LiCo2IO6 (space group R3) by r²SCAN+rVV10 → cell volume V (hexagonal axes, Z = 3) 290.6 Å³
tetragonal Sr2Ag2In (space group #127) by r2SCAN meta-GGA → volume of the unit cell (10 atoms) 288.3 Å³
TlCrTe2 (space group P-3m1) by r2SCAN meta-GGA → unit-cell volume (4 atoms) 116.4 Å³, volume per atom 29.10 Å³
trigonal Sc2MoO6 (space group #150) by r2SCAN meta-GGA → cell volume V (Z = 3) 313.7 Å³
c-boron monophosphide by SCAN → volume of the conventional unit cell (Z = 4) 92.54 Å³
cubic Zn2HfO4 (space group #227) by r2SCAN meta-GGA → unit cell volume 649.0 Å³, number of formula units Z 8
orthorhombic YSc2N3 (space group #71) by PET-OMat-S (machine-learned potential) → unit cell volume 151.5 Å³, number of atoms in the cell 12
tetragonal Li3VO4 (trilithium vanadate) (space group #121) by r2SCAN meta-GGA → unit cell volume (Z = 2) 167.8 Å³
tetragonal Mg4Ag4BiSb3 (space group #107) by DFT (PBEsol) → unit-cell volume 529.1 Å³, number of atoms in the cell 24
In2Al3AsBi4 (space group R3m) by HISS → unit cell volume (hexagonal axes) 956.2 Å³, number of atoms in the cell 30
tetragonal NiIr2 (space group #123) by r2SCAN meta-GGA → volume of the unit cell 78.12 Å³, number of atoms in the cell 6, volume per atom 13.02 Å³
Ta8Al (space group I4/mmm) by PET-OMat-S (machine-learned potential) → volume of the conventional unit cell (Z = 2) 324.6 Å³
In2GaAlSb4 (space group Amm2) by DFT-LDA → unit cell volume 493.2 Å³, number of formula units Z 2
trigonal ZrTa2N3 (space group #164) by DFT (PBE) → volume of the conventional unit cell 67.15 Å³, number of atoms in the cell 6, volume per atom 11.19 Å³
orthorhombic RbSF5 (space group #62) by r²SCAN+rVV10 → unit-cell volume (28 atoms) 436.8 Å³
monoclinic ZnWO4 (zinc tungsten oxide) (space group #13) by r2SCAN meta-GGA → unit cell volume (12 atoms) 132.4 Å³